Calculated properties

## Ag2Se (Pn-3m)
DFT (r2SCAN) results
volume of the conventional unit cell: 179.8 Å³
number of formula units Z: 2